Calculated properties

formula; space group; theory; unit-cell volume (hexagonal axes) [Å³]; number of atoms in the cell; volume per atom [Å³]
rhombohedral Bi₂SnS₄; R3̄m; r2SCAN+rVV10; 538.0; 21; 25.62